Calculated properties

At the DFT-HSE06 level, the vacancy–hafnium complex (VY–HfY) in C-type Y₂O₃ (remark: shallow levels aren't counted) shows a lowest stable charge of -2 e.
According to DFT-HSE06, Ga on Hf's site next to Si on Hf's site in HfZrO4 (space group Pc) (an ordered alloy) (remark: some electrons of Ga_Hf–Si_Hf(-3) may be the host's own; shallow levels aren't counted) has a lowest stable charge of -3 e.
According to DFT-HSE06, S on O's site in alpha-quartz GeO2 (space group P3121) (remark: shallow levels aren't counted) has a lowest stable charge of 0 e.